{"compound": "Ga3NiNb12", "space_group": "Pmmm, no. 47", "method": "DFT-r2SCAN", "volume of the unit cell [Å³]": 271.4, "number of formula units Z": 1}
{"compound": "CaRbCO3F", "space_group": "P-6m2, no. 187", "method": "DFT-r2SCAN", "cell volume [Å³]": 104.7, "number of formula units Z": 1}
{"compound": "A15 trivanadium silicide", "method": "DFT-r2SCAN", "cell volume V (Z = 2) [Å³]": 102.3}
{"compound": "TiMgN2", "space_group": "R-3m, no. 166", "method": "DFT-HSE06", "volume of the conventional unit cell (hexagonal axes) [Å³]": 116.0, "number of atoms in the cell": 12}
{"compound": "Ba2Pt2Au2BiAsSb2", "space_group": "Pm", "method": "MACE-MPA-0 (machine-learned potential)", "volume of the conventional unit cell [Å³]": 258.2, "number of atoms in the cell": 10}
{"compound": "AgMgN", "space_group": "F-43m, no. 216", "method": "DFT-PBEsol", "cell volume [Å³]": 161.4, "number of formula units Z": 4, "volume per atom [Å³]": 13.45}
{"compound": "Ni3Be4", "space_group": "R-3", "method": "DFT-r2SCAN", "unit cell volume (hexagonal axes, 42 atoms) [Å³]": 361.6}
{"compound": "ScIn3N4", "space_group": "Pc, no. 7", "method": "DFT-PBEsol", "volume of the conventional unit cell [Å³]": 241.1, "number of atoms in the cell": 16}